| compound | space group | method | result |
|---|---|---|---|
| FeCoNi2 | P-3m1 | DFT-PBEsol | volume of the conventional unit cell 42.29 Å³; number of atoms in the cell 4 |
| Sr2AuGe3 | Fmmm | DFT-r2SCAN | unit cell volume (48 atoms) 1202 Å³; volume per atom 25.04 Å³ |